## SrZnAsF (P4/nmm), point defect As$_\text{F}$, in the growth environment that most promotes this defect
r2SCAN with HSE06 band edges results
formation energy with Fermi level in mid gap: 3.85 eV

## MgIn2Ga4 (Cmmm)
DFT-r2SCAN results
mean Bader charge (Mg): 1.54 e
mean Bader charge (In): 0.13 e
mean Bader charge (Ga): -0.45 e